First-principles data

* Sn2CdNi5Li2 (R3m, no. 160): r2SCAN magnetic moment 0.00 μB/formula unit
* TiGe7O16 (Fmmm): r2SCAN magnetic moment 0.00 μB/formula unit
* CaP2O4F4 (C2/c, no. 15): r2SCAN+rVV10 total spin moment 0.00 μB per formula unit
* CdBaTe2 (C2/c, no. 15): HSE06 magnetic moment 0.00 μB/formula unit
* TiLiSi2O6 (C2/c, no. 15): r2SCAN+U magnetic moment 1.0 μB per formula unit
* NiFeO5As (P4122, no. 91): r2SCAN+U M_tot per f.u. 0.00 μB
* TiK3As2 (Ibam, no. 72): r2SCAN total magnetic moment 1.00 μB/formula unit
* ZnFeO(PO4) (Cc): r2SCAN+U total magnetization 0.00 μB per formula unit
* Zr3Cr4Se12 (P-3m1, no. 164): r2SCAN+rVV10 (remark: the magnetic order is undecided) total magnetic moment 12.00 μB per formula unit
* Mn11Cu7O24 (P1, no. 1): r2SCAN+U net magnetic moment 36.00 μB per formula unit
* MnCr3Sr2O8 (P21, no. 4): PBE+U (remark: another spin order may be lower) total magnetic moment 13.01 μB per formula unit
* CuLi3S2 (Ibam, no. 72): r2SCAN+D4 net magnetic moment 0.00 μB per formula unit